First-principles data

Compound; Space group; Method; Result
La2Ni3InSi4; P-4m2; r²SCAN; unit cell volume (10 atoms) 173.6 Å³
Pd9AgAu2; P-3m1; GGA-PBEsol; "unit cell volume 181.1 Å³; number of atoms in the cell 12"
FeCo3Pd2; P3m1; EAM (force field); unit cell volume (Z = 1) 75.46 Å³
NaBiSe2; R3m; MACE-MPA-0 (machine-learned potential); "unit cell volume (hexagonal axes, Z = 3) 423.8 Å³; volume per atom 35.32 Å³"
cadmium oxide; Fm-3m; GGA-PBEsol; unit cell volume (Z = 4) 104.3 Å³
RbCdSbBr6; P312; GGA-PBEsol; "unit cell volume (9 atoms) 336.0 Å³; volume per atom 37.33 Å³"
CdHg2SeO6; P-1; r²SCAN; "unit cell volume 311.1 Å³; number of atoms in the cell 20"
Cu4Ag; C2/m; r²SCAN; "unit cell volume (10 atoms) 126.7 Å³; volume per atom 12.67 Å³"